First-principles data

crystal & symmetry & method & result \\
\hline
orthorhombic Cs$_{2}$WO$_{4}$ & Fddd & r2SCAN+rVV10 & unit cell volume 1360 Å³; number of atoms in the cell 56 \\
RuRh2 & I4/mmm & r2SCAN meta-GGA & cell volume (Z = 2) 81.90 Å³ \\